First-principles data

Formula & Space group & Case & Method & Remark & Result \\
\hline
La3InTe2 & Immm & (011) surface, ending in La over In & r²SCAN+rVV10 & - & vacuum work function 2.75 eV \\
cubic Dy$_2$O$_3$ & - & point defect $\mathrm{Na_{Dy}}$, 8a position with (x, y, z) = (0, 0, 0) & r²SCAN with HSE06 band edges & further charges may be stable & 0–0 transition energy for electron capture starting from charge state -1 4.01 eV; reorganisation energy λ for electron capture by a centre of charge -1 1.11 eV; average phonon energy for electron capture in charge state -1 45 meV; lower limit on the Huang–Rhys factor for electron capture by a center of charge -1 24.4; classical electron capture barrier for charge state -1 1.89 eV; vertical emission energy for radiative electron capture by the -1 state 2.90 eV \\
AlPtRuSc & Pmmm & - & DFT (r2SCAN) & - & interband contribution to ε$_2$ at 0.5 eV 36; interband contribution to ε$_2$ at 0.75 eV 32; interband contribution to ε$_2$ at 1 eV 35; interband contribution to ε$_2$ at 1.25 eV 32; interband contribution to ε$_2$ at 1.5 eV 27; interband contribution to ε$_2$ at 2 eV 25 \\
NiPt$_2$Sc$_3$ & P$\bar{3}$m1 & - & DFT (r2SCAN) & - & Fermi-level DOS projected onto Sc 3d orbitals (per eV per Sc atom) 0.50; Fermi-level DOS projected onto Ni 3d orbitals (per eV per Ni atom) 0.53; Fermi-level DOS projected onto Pt 5d orbitals (per eV per Pt atom) 0.23 \\
O$_4$Rb$_2$SmTm & P2/m & - & r²SCAN shifted to the HSE06 gap & - & RI (λ = 589 nm, ⊥ ab plane) 1.82; refractive index along the b axis at 589 nm 1.89; RI at 589 nm (along a) 1.89 \\
AsIrNi & P4/nmm & - & DFT (r2SCAN) & - & elastic stiffness C11 289 GPa; elastic stiffness C12 179 GPa; elastic stiffness C13 185 GPa; elastic stiffness C33 387 GPa; elastic stiffness C44 51.0 GPa; elastic stiffness C66 65.0 GPa \\
CsGdS$_3$Zn & Cmcm & - & r²SCAN+rVV10 & - & m*$_h$,a 0.43 mₑ; hole mass parallel to the c-axis 4.3 mₑ; effective mass of holes in the b direction 6.5 mₑ \\
S$_4$ScTa & P2/m & - & HSE06 + SOC & - & intrinsic electrical conductivity in the most conductive direction divided by the relaxation time at 600 K 0.025 ×10¹⁸ per Ω m s; intrinsic electrical conductivity in the most conductive direction divided by the relaxation time at 900 K 0.48 ×10¹⁸ per Ω m s; σ$_2$/τ (undoped, 600 K) 0.0093 ×10¹⁸ per Ω m s; σ$_2$/τ (undoped, 900 K) 0.15 ×10¹⁸ per Ω m s; σ/τ (no doping, third principal direction, T = 600 K) 0.0035 ×10¹⁸ per Ω m s; σ/τ (no doping, third principal direction, T = 900 K) 0.074 ×10¹⁸ per Ω m s \\
Ca$_2$F$_2$GeTe$_2$ & P$\bar{4}$m2 & - & DFT-PBEsol & doubtful: the cell is unstable against strain in DFT & elastic constant C$_{11}$ 85.56 GPa; elastic constant C$_{12}$ 26.47 GPa; elastic constant C$_{13}$ 37.23 GPa; elastic constant C$_{33}$ 86.94 GPa; elastic constant C$_{44}$ -41.98 GPa \\
LuY3O6 & C2 & - & DFT (r2SCAN) & - & density-of-states mass of conduction electrons 0.53 mₑ; electron effective density of states (Nc) at 300 K 9.6e+18 per cm³; energy separation to the next conduction band 0.51 eV; valence-band hole effective mass 5.4 mₑ; m*$_{DOS}$,h 9.8 mₑ; effective density of states in the valence band at 300 K 7.7e+20 per cm³ \\
O$_6$Sr$_3$W & R$\bar{3}$ & point defect $\mathrm{Nb_{W}}$, 3b position, fractional coordinates 0, 0, 0.5 & r²SCAN with HSE06 band edges & - & unpaired-electron count n$_{unp}$ at a net charge of +1 0.00; unpaired-electron count n$_{unp}$ at a net charge of 0 1; unpaired-electron count n$_{unp}$ at a net charge of -1 0.00 \\
Ba$_2$LaNbO$_6$ & I4/m & - & DFT (r2SCAN) & has imaginary modes; without LO-TO splitting & ω$_{max}$(Γ) 768 cm-1 \\
As$_3$Ga$_2$In$_2$Sb & P3m1 & uniaxial [1$\bar{1}$00] strain of +0.8% & r²SCAN+D3(BJ)+SOC & - & volume per atom 26.9 A^3/atom \\
I$_4$Rb$_2$S & I4/mmm & - & DFT (r2SCAN) & - & elastic constant C$_{33}$ 14.82 GPa; elastic constant C$_{44}$ 5.19 GPa; Poisson's ratio (Hill) 0.258; longitudinal sound speed in the polycrystalline material 2.080 km s⁻¹; polycrystalline transverse sound velocity 1.188 km s⁻¹; Θ$_D$ (elastic) 109.2 K \\
CrPt$_2$S$_6$ & C2/m & - & r²SCAN+rVV10 & - & Φ$_{monolayer}$ 6.37 eV; net magnetisation M of the isolated layer 2 μB per formula unit; layer thickness between outermost atomic planes 2.70 Å; repeat distance per layer in the bulk 5.39 Å; nearest atom-pair distance across the interlayer gap 3.33 Å \\
Ca$_2$F$_6$Mg & P$\bar{3}$1m & - & HSE06+BSE & - & binding energy E$_b$ of the lowest-energy direct exciton 1.365 eV; optical gap (lowest bright exciton) 7.683 eV; n at 589 nm including e–h interaction 1.478 \\
Au$_6$CuPd$_2$ & C2/m & - & DFT (r2SCAN) & - & Drude plasma energy ħΩ_p 6.42 eV; rms band velocity at the Fermi level 9.61 ×10⁵ m/s; λ × ρ$_0$ 11.9 ×10⁻¹⁶ Ω m²; ħω_p,min 6.06 eV; maximum plasma frequency 6.86 eV; resistivity × MFP along the best axis 10.6 ×10⁻¹⁶ Ω m² \\
AsLa$_4$Se$_2$Si & P2/m & - & r²SCAN+rVV10 & - & elastic stiffness C46 20.6 GPa \\
AcCu$_2$F$_8$Sr & I$\bar{4}$ & - & DFT (r2SCAN) & - & density of states at the Fermi level with spin-orbit coupling 0.85 per eV per atom \\
Ba$_3$O$_7$Sr$_4$ & Immm & point defect $\mathrm{Er_{Sr}}$, 4i site at (0, 0, 0.43), under the growth conditions most favorable for the defect & r²SCAN with HSE06 band edges & - & ΔH$_f$ (E$_F$ = E$_{VBM}$ + E$_g$/2) -0.98 eV \\
As$_8$Ca$_5$ & C2/m & - & r²SCAN+rVV10 & - & volume per atom 25.1 A^3/atom \\
V4SnGeC2 & P-6m2 & - & DFT (r2SCAN) & - & zz component of the Sn electric-field-gradient tensor in its principal axis system -26.3 ×10²¹ V/m²; asymmetry parameter of the electric field gradient at Sn 0.00; zz component of the Ge electric-field-gradient tensor in its principal axis system -17.1 ×10²¹ V/m²; asymmetry parameter of the electric field gradient at Ge 0.00; modulus of the germanium nuclear quadrupole coupling e²Qq/h 81.3 MHz; highest nuclear quadrupole resonance frequency of germanium 13.5 MHz \\
Br$_2$Se$_3$Tl$_8$ & C2/m & - & r²SCAN+rVV10 & - & zz component of the Br electric-field-gradient tensor in its principal axis system 4.18 ×10²¹ V/m²; asymmetry parameter of the electric field gradient at Br 0.72; modulus of the bromine nuclear quadrupole coupling e²Qq/h 31.2 MHz; highest nuclear quadrupole resonance frequency of bromine 16.9 MHz \\
Br$_6$In$_2$MgSn & R3 & - & r²SCAN+rVV10 & - & volume per atom 32.2 A^3/atom \\